Simulation summary

r2SCAN+rVV10 gives amorphous Al49Si32Hf19 oxynitride with 20% N (remark: a learned potential made the glass) a mass density of 4.476 g cm⁻³, an E-modulus of 146.382 GPa, a mean cationic coordination number ⟨CN⟩ of 4.556, a mean bond length of 1.850 Å and a ΔE_form of -2.798 eV atom⁻¹.
r2SCAN meta-GGA predicts that Bi3CuW3TeO16 [P1, no. 1] has a ρ of 8.13 g cm⁻³, a formation energy with respect to competing phases of 23 meV per atom and a cohesive energy of the solid of 5.20 eV atom⁻¹.
r2SCAN+rVV10 gives CuGaGe2P4 [Pc, no. 7] (no spin) a ρ of 4.36 g cm⁻³ and a cohesive energy of the solid of 3.92 eV atom⁻¹.
r2SCAN meta-GGA gives amorphous Fe58Nb20Cr11Sc11 (remark: a learned potential made the glass) a mass density of 7.09 g cm⁻³.
r2SCAN+rVV10 predicts that Ag3TaTe4 (silver tantalum telluride) [P-43m, no. 215] has a ρ of 6.58 g cm⁻³ and a cohesive energy of the solid of 3.70 eV atom⁻¹.
r2SCAN meta-GGA gives Ba2CaY2C3 (barium calcium yttrium carbide) [C2/m, no. 12] a ρ of 4.61 g cm⁻³, a formation energy with respect to competing phases of 512 meV per atom, a cohesive energy of the solid of 4.44 eV atom⁻¹ and a Fermi-level density of states of 0.57 per eV per atom.
r2SCAN meta-GGA gives BaTiP2 (barium titanium phosphide) [R-3m, no. 166] a ρ of 4.50 g cm⁻³, a formation energy with respect to competing phases of 186 meV per atom, a cohesive energy of the solid of 4.47 eV atom⁻¹ and a Fermi-level density of states of 0.21 per eV per atom.
r2SCAN+rVV10 gives Bi2Hg3OF10 [P1, no. 1] a ρ of 9.02 g cm⁻³, a formation energy with respect to competing phases of 36 meV per atom and a cohesive energy of the solid of 3.18 eV atom⁻¹.